Crystal	Symmetry	Case	Theory	Median phonon mean free path for heat conduction [nm]	Median heat-carrier speed [km s⁻¹]	κ-weighted median phonon relaxation time [ps]
Gd3ScO6	Cmc21	at 300 K	r2SCAN meta-GGA	55	2.7	17
NiIrSbO₆	P4₂nm	at 600 K	r²SCAN+U	52	3.4	12